| Crystal | Symmetry | Method | Remark | Magnetic moment per formula unit [μB] |
|---|---|---|---|---|
| MnMoN2 | R3m | r²SCAN | - | 0.00 |
| CaGaSn | P63/mmc | r²SCAN | - | 0.00 |
| CeRuRh | Imma, orthorhombic | r²SCAN | - | 0.00 |
| LaRuSn | Pnma, orthorhombic | r²SCAN | - | 0.00 |
| Cr2VO6 | P42/mnm, tetragonal | r2SCAN+U+rVV10 | - | 5.00 |
| SrCeH5 | Cc | r²SCAN | the magnetic order is undecided | 1.00 |
| Sr4Zr3TiO12 | P-1 | HSE | - | 0.00 |
| Mn4Ni3Pd | Im-3m, cubic | r²SCAN | another spin order may be lower | 0.51 |
| ZnAuF3 | Pca21, orthorhombic | r2SCAN+rVV10 | - | 0.00 |
| NbWO4 | P21, monoclinic | r²SCAN | - | 0.00 |
| CrFeGe2 | P21, monoclinic | r²SCAN | - | 4.03 |
| YAsTe | Cmcm, orthorhombic | GGA-PBE | - | 0.00 |
| HfNb5C6 | C2/m, monoclinic | r²SCAN | - | 0.00 |
| Li2PdBi | F-43m, cubic | r²SCAN | - | 0.00 |
| MnFe2 | C2/m, monoclinic | revTPSS | - | 0.00 |
| spinel Y2CdSe4 | - | r2SCAN+rVV10 | - | 0.00 |
| Mg3H2O2 | R-3m, rhombohedral | r2SCAN+rVV10 | - | 0.00 |
| Fe2O(PO4) | C2/c | HSE | - | 0.00 |
| TiZrCrRu | P4mm, tetragonal | GGA-PBEsol | another spin order may be lower | 1.27 |
| BaCaH4 | P21/m, monoclinic | PBE0 | - | 0.00 |
| ZrCoZn2 | I4/mmm, tetragonal | r²SCAN | - | 0.00 |
| Zr2Al | Cmmm | r²SCAN | the magnetic order is undecided | 0.00 |
| Pu2O2ICl | P4mm, tetragonal | sX-LDA | another spin order may be lower | 10.00 |
| CsCoO3 | P63/mmc | r²SCAN | - | 2.0 |